Computed values

When AgTaSb2S6 (space group Pmc21) is calculated with r2SCAN+rVV10, the calculated smallest valence-to-conduction band separation at the same k-point is 0.60 eV.
We ran DFT (r2SCAN) on a Ga-for-Zn substitution (Ga_Zn) in Y₂ZnAl (space group Fm-3m, #225) (1 out of 8) and found that its DOS within ~0.4 eV of E_F is 0.544 states/eV per atom.